Q: What does r²SCAN give for Cs2Mn2C12O12·2H2O (P21/c)?
A: The flatness of the Wulff construction is 1.422, the area fraction of the dominant facet family in the Wulff shape is 34 % and the area-weighted mean surface energy from the Wulff construction is 0.34 J m⁻².